NiCoS4 (P2/m) by r2SCAN+rVV10 → formation energy -0.39 eV per atom
MgSn2WO6 (No. 146) by TASK → theoretical excess of the least direct gap over the band gap in TASK 0.58 eV
CdSc4P4S (No. 160) by PET-OMAD-S (machine-learned potential) → lowest optical phonon at the zone centre (negative if imaginary) 22.22 cm⁻¹
strontium plumbate (SrPbO3) (No. 74) by r2SCAN+rVV10 → elongation of the equilibrium shape 1.01, flatness of the equilibrium shape 1.087, share of the equilibrium shape on its main form of face 45 %, mean surface energy of the equilibrium shape 1.19 J/m², formation energy of a 5 nm particle -1.845 eV per atom, sphericity of the equilibrium shape 0.96
Ni4Bi2S (No. 2) by r2SCAN+rVV10 → density 9.46 g/cm³, energy above competing phases 61 meV/atom, cohesive energy 4.09 eV/atom, states at Fermi level 0.66 per eV per atom
lanthanum titanium oxynitride (LaTiO2N) (No. 1) by r2SCAN → energy above hull 28 meV/atom, cohesive energy 6.78 eV/atom, density 6.28 g/cm³
La2NiIrZn4 (No. 38) by r2SCAN → states at the Fermi level 0.46 per eV per atom
wakefieldite (yttrium orthovanadate), Mo atom occupying a vanadium lattice site (Mo_V) by DD-RSH-CAM (remark: further charges may be stable) → emission width at 300 K (hole capture at charge 0) 0.87 eV
β-diniobium carbide (No. 162), Hf atom occupying a Nb lattice site (Hf_Nb), sublattice concentration 1/18 by PET-OMat-S (machine-learned potential) → substitution energy -0.35 eV
Ni3Sn-type Mg3Cd by rev-vdW-DF2 → formation energy -0.08 eV per atom [expt.: formation enthalpy -22.6 kJ/mol for Mg3Cd (DO19)]
Li22Cu7Ge7Te4 (No. 160) by r2SCAN+rVV10, from the optical spectrum → plasma energy of the free electrons 3.67 eV
In2MoO6 (No. 136), F atom occupying an O lattice site (F_O), 4f (0.28, 0.28, 0), growth limit minimizing the defect's ΔH_f by r2SCAN with HSE06 band edges (remark: further charges may be stable; Its formation energy is below zero at every Fermi level, so either the crystal takes up this defect in bulk, or a competing phase that would limit it isn't listed) → formation energy with Fermi level at valence band top (charge +1) -2.75 eV, formation energy with Fermi level at valence band top (charge 0) -0.59 eV
molybdenum dinitride (MoN2) (No. 187), p-type carriers by HSE06 + spin-orbit coupling → Seebeck coefficient at 300 K (doping 1e+18 per cm³) 361 μV/K, Seebeck coefficient at 300 K (doping 1e+19 per cm³) 175 μV/K, Seebeck coefficient at 300 K (doping 1e+20 per cm³) 69 μV/K
lanthanum zinc titanate (La2ZnTiO6) (No. 14), calculated at 300 K by r2SCAN → lattice thermal conductivity within one 100 nm grain (a) 2.5 W/(m K), lattice thermal conductivity within one 100 nm grain (b) 2.0 W/(m K), lattice thermal conductivity within one 100 nm grain (c) 2.5 W/(m K)
Ba2RhPdZn6 (No. 225) by r2SCAN → plasma frequency 3.51 eV, rms Fermi velocity 6.07 ×10⁵ m/s, resistivity times mean free path 27.5 ×10⁻¹⁶ Ω m²
Ba3Rh3Sn (Cmcm) by r2SCAN → colour CIELAB (L*) 76, colour CIELAB (a*) 0.00, colour CIELAB (b*) 1, colour CIELAB (C*) 1
TiN(001)/In2O3(01−12) (corundum type) by r2SCAN+rVV10 (remark: this method failed a lab check: a work of adhesion's change between two substrates) → work of separation 1.88 J/m², work of adhesion (at most twice the metal's surface energy) 1.88 J/m², contact angle 87 degrees
Ca2SnMoO6 (No. 14) by r2SCAN → bulk over shear modulus 2.12, longitudinal sound speed 7.27 km/s, transverse sound speed 3.91 km/s, mean sound speed 4.37 km/s, Debye temperature 565 K, minimum lattice thermal conductivity 1.6 W/(m K)
Y5Ag2 (No. 15) by r2SCAN → states at the Fermi level per eV per atom of its element (Y 4d) 0.86, states at the Fermi level per eV per atom of its element (Ag 4d) 0.040
Ti4Mn3Co (Pmmm) by r2SCAN + spin-orbit coupling → magnetic anisotropy field 0.12 T, magnetic hardness parameter 0.42, bound on the energy product 20 kJ/m³, spin magnetisation 0.33 T
LiLa2RuO6 (P21/c), neutral O vacancy, O-rich by r2SCAN → formation energy 4.06 eV
BaSi4O9 (P321) by DD-r2SCANH with spin-orbit coupling → excess of the least direct gap over the band gap by DD-r2SCANH 0.00 eV
TlHSeO4 (No. 11) by r2SCAN shifted to the HSE06 gap → onset of direct absorption at 1 per μm 5.16 eV, theoretical onset above band gap 0.06 eV, onset of direct absorption at 10 per μm 5.50 eV, direct absorption at 589 nm 0.00 per μm, efficiency of an ideal solar cell 0.5 μm thick by direct absorption 0.0 %
CrCo3 (No. 221) by PBEsol → bulk modulus 294 GPa